Within r2SCAN+rVV10, Fm-3m NdS(100) on Pm-3m NiAl(110) is found to have a work per unit area to separate the interface into two free surfaces of 1.75 J/m², a shortest film–substrate distance of 2.76 angstrom and a work function difference (NdS minus NiAl) of -2.47 eV.
P63mc InN(10-10) on Pbca PdS2(001), fit 2 was studied in r2SCAN+rVV10, where its work per unit area to separate the interface into two free surfaces equals 0.728 J/m², its shortest film–substrate distance equals 1.68 angstrom and its interface dipole potential step ΔV equals -0.499 eV.